DFT results

| crystal | space group | theory | result |
|---|---|---|---|
| TiTaB$_{3}$ | Cmcm | DFT-PBEsol | unit cell volume (Z = 4) 189.8 Å³ |
| ordered Zr$_{0.5}$Ti$_{0.5}$O$_{2}$ | P$\bar{4}$m2 | DFT-PBE | unit cell volume (6 atoms) 65.19 Å³ |
| Pb2MoO5 | C2/m | DFT-PBE | unit cell volume 594.6 Å³; number of atoms in the cell 32 |
| HfZr3TiN5 | Imm2 | RPBE | unit cell volume (20 atoms) 236.7 Å³ |
| FeMoPAs | P3m1 | MACE-MPA-0 (machine-learned potential) | unit cell volume 55.71 Å³; number of formula units Z 1 |
| Li$_{2}$PbGeS$_{4}$ | I$\bar{4}$2m | SCAN | unit cell volume 333.3 Å³; number of atoms in the cell 16 |
| Pd$_{2}$Cu$_{2}$Zn | R3m | HSE06+D3 | unit cell volume (hexagonal axes) 381.6 Å³; number of atoms in the cell 30 |
| MgSi2O5 | Ima2 | DFT-r2SCAN | unit cell volume 771.8 Å³; number of atoms in the cell 64 |
| LaNi$_{2}$SnAs | P4/nmm | DFT-r2SCAN | unit cell volume (10 atoms) 188.9 Å³ |
| CrFeSb$_{4}$ | P2/m | DFT-r2SCAN | unit cell volume (6 atoms) 132.0 Å³; volume per atom 22.00 Å³ |
| HfTiN$_{2}$ | P4/mmm | SevenNet-0 (machine-learned potential) | unit cell volume 128.8 Å³; number of formula units Z 3; volume per atom 10.74 Å³ |
| ReCo$_{2}$Ge | Fm$\bar{3}$m | r2SCAN-L | unit cell volume 205.3 Å³; number of formula units Z 4 |
| Pb$_{4}$CGe$_{3}$ | Amm2 | DFT-PBE | unit cell volume (Z = 2) 480.9 Å³; volume per atom 30.06 Å³ |
| InGa3Al4P8 | R3m | DFT (LDA) | unit cell volume (hexagonal axes) 982.6 Å³; number of formula units Z 3 |
| Sb3P | P-1 | HSE06+D3(BJ) | unit cell volume 206.3 Å³; number of atoms in the cell 8 |
| Sr2TaTiNi2As4 | C222 | r2SCAN+rVV10 | unit cell volume (Z = 2) 404.5 Å³; volume per atom 20.22 Å³ |